Crystal  Symmetry  Functional  Cohesive energy per unit volume (AFQMC) [eV/Å³]
Be3WN4  P63mc, No. 186  derived from r²SCAN and from AFQMC on cohesion (with the RPA's size correction)  0.649